PBEsol run on La2RhCuB2N2 (P-4m2) finished: unit-cell volume (Z = 1) = 107.1 Å³
PET-MAD-S 1.6 (machine-learned potential) run on Ir2Au2Ga3Al3 (Pm) finished: unit-cell volume (10 atoms) = 165.2 Å³
PET-MAD-S 1.6 (machine-learned potential) run on Ti6HfAl (P-6m2) finished: unit-cell volume (Z = 1) = 142.8 Å³
r²SCAN run on RePt3 (P63/mmc) finished: unit-cell volume = 120.8 Å³, number of formula units Z = 2
PET-OMat-S (machine-learned potential) run on MnFeAl₃ (Cmcm, #63) finished: unit-cell volume = 255.2 Å³, number of atoms in the cell = 20
LDA run on Ag2B (P63/mmc) finished: unit-cell volume = 79.70 Å³, number of atoms in the cell = 6
PET-MAD-S 1.6+D3(BJ) (machine-learned potential) run on CdZnSe2 (R3m) finished: unit-cell volume (hexagonal axes) = 302.9 Å³, number of atoms in the cell = 12, volume per atom = 25.24 Å³
PBE run on Ta₃Ga₂ (P4/mbm, #127) finished: unit-cell volume (Z = 2) = 167.5 Å³
WC run on CdI2-type iridium ditelluride finished: unit-cell volume (3 atoms) = 72.33 Å³
MACE-MPA-0 (machine-learned potential) run on Sr₂YBiO₆ (C2/m, #12) finished: unit-cell volume = 309.6 Å³, number of formula units Z = 2
PBEsol run on Hg₂MgZnSe₄ (Fmm2, #42) finished: unit-cell volume = 847.7 Å³, number of formula units Z = 4
rVV10 run on Pb₂SBr₂ (R3̄m, #166) finished: unit-cell volume (hexagonal axes, 15 atoms) = 479.0 Å³
r²SCAN run on zinc-blende aluminum phosphide finished: unit-cell volume = 164.5 Å³, number of formula units Z = 4
r²SCAN run on Zn₃Ge₃N₄ (P1, #1) finished: unit-cell volume = 1026 Å³, number of atoms in the cell = 80
PBEsol run on ZrNb3Si2Ge2 (Pmm2) finished: unit-cell volume (Z = 1) = 132.2 Å³
r²SCAN run on half-Heusler YNiSb finished: unit-cell volume (12 atoms) = 253.1 Å³
r²SCAN run on TiMoN (I4₁md, #109) finished: unit-cell volume (12 atoms) = 143.6 Å³, volume per atom = 11.96 Å³
PET-OMat-S (machine-learned potential) run on HfVB₂ (Pmn2₁, #31) finished: unit-cell volume = 88.35 Å³, number of formula units Z = 2
r²SCAN run on LiPdH (Pmm2, #25) finished: unit-cell volume (Z = 2) = 59.46 Å³
PBE run on SrAgSi (P6̄m2, #187) finished: unit-cell volume (Z = 1) = 76.20 Å³
PBE run on In₆Al₂N₇As (Cm, #8) finished: unit-cell volume = 510.3 Å³, number of atoms in the cell = 32
PBEsol run on MgIrRhAl (F4̄3m, #216) finished: unit-cell volume = 220.1 Å³, number of atoms in the cell = 16, volume per atom = 13.75 Å³
r²SCAN run on Ba₂SrPbTe₄ (P2/m, #10) finished: unit-cell volume = 321.0 Å³, number of atoms in the cell = 8, volume per atom = 40.12 Å³
HSE06 run on ScZrCoZn (P4mm, #99) finished: unit-cell volume = 71.23 Å³, number of formula units Z = 1
PBE+D3(BJ) run on ZnInAlO₄ (R3m, #160) finished: unit-cell volume (hexagonal axes) = 240.2 Å³, number of formula units Z = 3
PET-OMat-S (machine-learned potential) run on CuCoAl (Pmmm, #47) finished: unit-cell volume (Z = 1) = 42.66 Å³
revTPSS run on Cs₂SrF₄ (I4/mmm, #139) finished: unit-cell volume (14 atoms) = 343.0 Å³
r2SCAN+rVV10 run on Cr6PdPtN2 (Fm-3m) finished: unit-cell volume = 438.0 Å³, number of formula units Z = 4
r2SCAN+rVV10 run on SnZnTeSe (P3m1, #156) finished: unit-cell volume (Z = 2) = 242.8 Å³, volume per atom = 30.35 Å³
PBEsol run on BaSrCa2O4 (Cmmm) finished: unit-cell volume (16 atoms) = 262.2 Å³, volume per atom = 16.39 Å³
MACE-MPA-0 (machine-learned potential) run on Sc3HfAl8 (P3m1) finished: unit-cell volume (12 atoms) = 216.8 Å³, volume per atom = 18.07 Å³
Stillinger-Weber (force field) run on Cd₃ZnSTe₃ (P3m1, #156) finished: unit-cell volume = 240.8 Å³, number of formula units Z = 1, volume per atom = 30.10 Å³